BEEF-vdW predicts that As1 F1 Te1 in P3m1 has a volume of 23.1 A^3/atom.

DFT-r2SCAN predicts that Fe3Pt4Ag in P4/mmm has a perceptual lightness L* of 82, an a* (CIELAB colour) of -1, a yellowness (b*) of 1 and a chroma C* of 1.

DFT-HSE06 predicts that Be1 Cu2 Sn1 Te4 in I-4 has a calculated smallest direct gap of 0.99 eV.

DFT-HSE06 gives C1 In1 O1 Y1 in R-3m a lowest optical phonon frequency at Γ (imaginary shown as negative) of 70.21 cm-1.

r2SCAN with HSE06's shift gives amorphous Si-Al-O-N (cation ratio Si:Al = 91:9, N/(N+O) = 0.09) (remark: a learned potential made the glass) a calculated E_Tauc of 6.709 eV and an optical constant n at 633 nm of 1.517.

DFT-r2SCAN gives Co2NbSn in Fm-3m a Co 3d contribution to N(EF) in states per eV per Co atom of 0.12, a Nb 4d contribution to N(EF) in states per eV per Nb atom of 1.01, a Sn 5s contribution to N(EF) in states per eV per Sn atom of 0.006 and a Sn 5p contribution to N(EF) in states per eV per Sn atom of 0.067.

DFT-PBEsol gives a (110) surface slab of Cu2 Hf1 In1 (approx. thickness 9 Å, Co instead of the outermost Cu) an electron work function of 4.17 eV.

r2SCAN+SOC predicts that Ag5 Al1 in P4/mmm (1.5 GPa) has a D(E) averaged from about 0.2 eV below to about 0.2 eV above EF of 0.271 states/eV per atom.

HSE06 with spin–orbit coupling gives ZnSe0.9375Te0.0625/AlAs on Ge(110) (remark: this method failed a lab check: barrier for electrons) a ΔEc (second layer relative to the first layer) of 0.149 eV.

HSE06 with spin–orbit coupling predicts that In0.125Al0.875N/Al0.875Ga0.125N on AlN(10−10) (remark: this method failed a lab check: barrier for holes) has a ΔEv (first layer relative to the second layer) of 0.110 eV.

r2SCAN+U predicts that Np3 O14 Rb2 Te2 in P-1 has a n(Rb 4p) per atom summed over filled states of 6.0, a Rb 4p-band center vs. VBM (occupied states) of -8.73 eV, a n(Np 6d) per atom summed over filled states of 1.6, a Np 6d-band center vs. VBM (occupied states) of -3.39 eV, a n(Np 5f) per atom summed over filled states of 3.6 and a Np 5f-band center vs. VBM (occupied states) of -1.51 eV.

r2SCAN+rVV10 gives S2 Te4 Zr3 in P3m1 a width of the photon-energy range with hyperbolic dispersion of 0.00 eV and an avg. Im ε_inter for λ from 800 to 2500 nm of 11.

DFT-HSE06 predicts that In2GeSTe2 in P3m1 has a volume of 27.5 A^3/atom.

DFT-HSE06 gives a nitrogen interstitial adjacent to carbon at the gallium position in wurtzite GaN in P63mc (remark: shallow levels aren't counted) a highest stable q of 3 e and a most negative stable charge state of 0 e.

r2SCAN+rVV10 gives hexagonal antiperovskite Ba3SbN an average QTAIM charge of Ba of 1.24 e, an average QTAIM charge of Sb of -1.93 e and an average QTAIM charge of N of -1.78 e.

HSE06 with spin–orbit coupling predicts that hole transport in Ba3 O9 W2 in R-3c has a S (600 K, doping 1e+18 cm⁻³) of 742 μV/K, a S (600 K, doping 1e+19 cm⁻³) of 544 μV/K, a S (600 K, doping 1e+20 cm⁻³) of 346 μV/K and a S (600 K, doping 1e+21 cm⁻³) of 150 μV/K.